Calculated properties

## FrAuS [Cmcm, orthorhombic]
r²SCAN+rVV10 results
electron mass (along c): 0.28 m_e
electron mass (along b): 0.44 m_e
electron mass (along a): 1.2 m_e

## apatite-type Ba5Os3O15Cl
r2SCAN results
electron mass (in the ab plane): 30 m_e
electron mass (along c): 17 m_e

## BaMo2O5(SeO3)2 [Cmc21, orthorhombic]
r2SCAN results
electron mass (along a): 1.9 m_e
electron mass (along c): 5.8 m_e
electron mass (along b): 7.3 m_e

## Cs4Al2S5 [P-1, triclinic]
r²SCAN+rVV10 results
electron mass (at 19° from [101]): 0.43 m_e
electron mass (at 8° from [1−1−1]): 0.54 m_e
electron mass (at 25° from [11−1]): 0.92 m_e

## Zn2MoO4(TeO3) [P21]
r2SCAN results
electron mass (normal to the bc plane): 2.4 m_e
electron mass (along c): 4.1 m_e
electron mass (along b): 4.2 m_e

## LaAcAs2 [R-3m]
r²SCAN+rVV10 results
electron mass (in the ab plane): 0.17 m_e
electron mass (along c): 0.16 m_e

## Cs2ZnSn [Cmcm, orthorhombic]
r2SCAN results
electron mass (along a): 0.53 m_e
electron mass (along b): 0.65 m_e
electron mass (along c): 1.5 m_e

## MgAs2O6 [P-31m, trigonal]
r2SCAN results
electron mass (in the ab plane): 0.36 m_e
electron mass (along c): 0.51 m_e